crystal & functional & remark & average Z*(Al) [e] & average Z*(Ca) [e] & average Z*(O) [e] & average Z*(Si) [e] \\
\hline
amorphous 56.5SiO$_{2}$·30.5CaO·13Al$_{2}$O$_{3}$ & r2SCAN+rVV10 & a learned potential made the glass & 2.64 & 2.35 & -1.73 & 3.10 \\